DFT results

A Bi monovacancy in kyawthuite (BiSbO4) (Δμ at the growth limit of lowest defect ΔHf) was studied in r2SCAN with HSE06 band edges (remark: further charges may be stable), where its formation energy with Fermi level at valence band top (charge +3) equals 2.56 eV, its formation energy with Fermi level at valence band top (charge +2) equals 3.05 eV, its formation energy with Fermi level at valence band top (charge +1) equals 3.76 eV, its formation energy with Fermi level at valence band top (charge 0) equals 5.25 eV, its formation energy with Fermi level at valence band top (charge -1) equals 6.65 eV and its formation energy with Fermi level at valence band top (charge -3) equals 9.98 eV. Within r2SCAN+rVV10 with HSE06 band edges, interstitial Mo in ordered W0.5Mo0.5Se2 (Cmm2, no. 35) (Δμ at the growth limit of lowest defect ΔHf) is found to have a formation energy with Fermi level at valence band top (charge +4) of 4.56 eV, a formation energy with Fermi level at valence band top (charge +3) of 3.77 eV, a formation energy with Fermi level at valence band top (charge +2) of 3.57 eV, a formation energy with Fermi level at valence band top (charge +1) of 3.86 eV, a formation energy with Fermi level at valence band top (charge 0) of 4.87 eV and a formation energy with Fermi level at valence band top (charge -1) of 6.06 eV. Within r2SCAN+rVV10 with HSE06 band edges, I substituting for Te in CsAg5Te3 (P42/mnm, no. 136) (Wyckoff 4f, x = 0.4, y = 0.4, z = 0, most favourable chemical potentials for this defect) is found to have a formation energy with Fermi level at valence band top (charge +1) of 0.49 eV and a formation energy with Fermi level at valence band top (charge 0) of 1.01 eV. N substituting for O in Y2WO6 (P212121, no. 19) (Wyck. 4a, frac. coords. 0.18 0.64 0.82, most defect-favoring growth limit) was studied in r2SCAN with HSE06 band edges (remark: further charges may be stable), where its formation energy with Fermi level at valence band top (charge +3) equals -2.48 eV, its formation energy with Fermi level at valence band top (charge +2) equals -1.24 eV, its formation energy with Fermi level at valence band top (charge +1) equals 0.49 eV, its formation energy with Fermi level at valence band top (charge 0) equals 2.42 eV and its formation energy with Fermi level at valence band top (charge -1) equals 4.57 eV. Within r2SCAN with HSE06 band edges, C substituting for O in alpha-Ga2O3 (R-3c, no. 167) (Δμ at the growth limit of lowest defect ΔHf) is found to have a formation energy with Fermi level at valence band top (charge +2) of -0.42 eV, a formation energy with Fermi level at valence band top (charge -1) of 7.86 eV and a formation energy with Fermi level at valence band top (charge -2) of 11.84 eV. Within r2SCAN with HSE06 band edges, Al substituting for Si in akimotoite (MgSiO3) (Δμ at the growth limit of lowest defect ΔHf) (remark: further charges may be stable) is found to have a formation energy with Fermi level at valence band top (charge 0) of 1.28 eV and a formation energy with Fermi level at valence band top (charge -1) of 3.11 eV. An interstitial H atom in B20 RuGe (P213, no. 198) (Δμ at the growth limit of lowest defect ΔHf) was studied in r2SCAN with HSE06 band edges (remark: further charges may be stable), where its formation energy with Fermi level at valence band top (charge +1) equals 0.93 eV. Sn vacancy in Ag2CdSnS4 (I-42m) (in the growth that favours it most) was studied in r2SCAN+rVV10 with HSE06 band edges (remark: further charges may be stable), where its formation energy with Fermi level at valence band top (charge +3) equals 1.98 eV, its formation energy with Fermi level at valence band top (charge +2) equals 1.48 eV, its formation energy with Fermi level at valence band top (charge +1) equals 2.21 eV, its formation energy with Fermi level at valence band top (charge 0) equals 2.81 eV, its formation energy with Fermi level at valence band top (charge -1) equals 4.12 eV and its formation energy with Fermi level at valence band top (charge -2) equals 5.46 eV. Within r2SCAN+rVV10 with HSE06 band edges, N on Se's site in YSc2In3Se6 (C2/m) (site 8j at 0.24 0.17 0.21, in the growth that favours it most) is found to have a formation energy with Fermi level at valence band top (charge 0) of 1.01 eV and a formation energy with Fermi level at valence band top (charge -1) of 1.01 eV. Within r2SCAN with HSE06 band edges, Al on Mg's site in BaMgO2 (Cmcm) (in the growth that favours it most) is found to have a formation energy with Fermi level at valence band top (charge +1) of -3.56 eV and a formation energy with Fermi level at valence band top (charge 0) of 1.09 eV. Within r2SCAN with HSE06 band edges, an O monovacancy in La2Ti2O7 (P21, no. 4) (Wyck. 2a, frac. coords. 0.4 0.76 0.06, most defect-favoring growth limit) (remark: further charges may be stable) is found to have a formation energy with Fermi level at valence band top (charge +2) of -5.96 eV, a formation energy with Fermi level at valence band top (charge +1) of -2.14 eV and a formation energy with Fermi level at valence band top (charge 0) of 1.89 eV. Within r2SCAN with HSE06 band edges, a F monovacancy in tetragonal YSF (Δμ at the growth limit of lowest defect ΔHf) is found to have a formation energy with Fermi level at valence band top (charge +1) of -1.47 eV and a formation energy with Fermi level at valence band top (charge 0) of 0.80 eV. Fe substituting for Be in orthorhombic BeSiN2 (Pna21, no. 33) (Δμ at the growth limit of lowest defect ΔHf) was studied in r2SCAN with HSE06 band edges, where its formation energy with Fermi level at valence band top (charge -3) equals 19.57 eV. S substituting for Se in gamma-GaSe (Wyck. 3a, frac. coords. 0 0 0.29, most defect-favoring growth limit) was studied in r2SCAN+rVV10 with HSE06 band edges, where its formation energy with Fermi level at valence band top (charge 0) equals 0.06 eV and its formation energy with Fermi level at valence band top (charge -2) equals 4.08 eV. Ga substituting for Ge in Li2GeF6 (P42/mnm, no. 136) (Δμ at the growth limit of lowest defect ΔHf) was studied in r2SCAN with HSE06 band edges (remark: further charges may be stable), where its formation energy with Fermi level at valence band top (charge 0) equals 0.52 eV and its formation energy with Fermi level at valence band top (charge -1) equals 3.76 eV. N on B's site in Li3BN2 (P21/c) (in the growth that favours it most) was studied in r2SCAN with HSE06 band edges, where its formation energy with Fermi level at valence band top (charge +1) equals 0.47 eV, its formation energy with Fermi level at valence band top (charge 0) equals 2.15 eV, its formation energy with Fermi level at valence band top (charge -1) equals 5.67 eV, its formation energy with Fermi level at valence band top (charge -2) equals 9.46 eV and its formation energy with Fermi level at valence band top (charge -3) equals 13.49 eV. Al substituting for Zn in kesterite Cu2ZnGeTe4 (Δμ at the growth limit of lowest defect ΔHf) was studied in r2SCAN+rVV10 with HSE06 band edges (remark: further charges may be stable), where its formation energy with Fermi level at valence band top (charge +1) equals 0.05 eV. Within r2SCAN+rVV10 with HSE06 band edges, O vacancy in Ge3Sb2O9 (P63/m) (site 6h at 0.26 0.19 0.25, in the growth that favours it most) (remark: From another starting structure this defect rearranged the whole cell, so a lower form exists, its energies are upper limits, and its levels may be wrong) is found to have a formation energy with Fermi level at valence band top (charge 0) of 0.99 eV, a formation energy with Fermi level at valence band top (charge -1) of 4.44 eV and a formation energy with Fermi level at valence band top (charge -2) of 8.18 eV. Interstitial Sc in YScO3 (Ibca, no. 73) (Δμ at the growth limit of lowest defect ΔHf) was studied in r2SCAN with HSE06 band edges, where its formation energy with Fermi level at valence band top (charge -3) equals 18.91 eV. A Bi antisite on the Te site in Bi2WO4(TeO3)2 (C2/c, no. 15) (Δμ at the growth limit of lowest defect ΔHf) was studied in r2SCAN+rVV10 with HSE06 band edges, where its formation energy with Fermi level at valence band top (charge -1) equals 2.65 eV. Pr substituting for Mg in Mg2NbN3 (C2/c, no. 15) (Δμ at the growth limit of lowest defect ΔHf) was studied in r2SCAN with HSE06 band edges (remark: further charges may be stable), where its formation energy with Fermi level at valence band top (charge +1) equals 0.15 eV. Within r2SCAN with HSE06 band edges, interstitial Zn in CdZn2S3 (Cc, no. 9) (Δμ at the growth limit of lowest defect ΔHf) is found to have a formation energy with Fermi level at valence band top (charge +2) of -1.26 eV and a formation energy with Fermi level at valence band top (charge 0) of 3.67 eV. O substituting for As in Ca5Ga2As6 (Pbam, no. 55) (4h site at (0.02, 0.41, 0.5), under the most favorable growth conditions for the defect) was studied in r2SCAN with HSE06 band edges (remark: further charges may be stable), where its formation energy with Fermi level at valence band top (charge -1) equals 1.34 eV. N substituting for O in Al4SiO8 (C2/m, no. 12) (4i site at (0.36, 0, 0.54), under the growth conditions most favorable for the defect) was studied in r2SCAN with HSE06 band edges, where its formation energy with Fermi level at valence band top (charge +2) equals 2.38 eV, its formation energy with Fermi level at valence band top (charge 0) equals 3.02 eV and its formation energy with Fermi level at valence band top (charge -1) equals 5.07 eV.